In<sub>4</sub>Al<sub>2</sub>Ga<sub>2</sub>S<sub>3</sub>Se<sub>5</sub> (space group No. 6) was studied in PBE+D3(BJ), where its unit cell volume equals 412.8 Å³ and its number of formula units Z equals 1.